Within DFT (r2SCAN), cubic KO12Sb3Sr4 [Im-3m] is found to have a conventional cell volume of 568.8 Å³ and a number of formula units Z of 2.